Calculated properties

Calculations on Tl2O2ClI [Pmm2] with rVV10 yield a unit cell volume of 145.6 Å³ and a number of atoms in the cell of 6.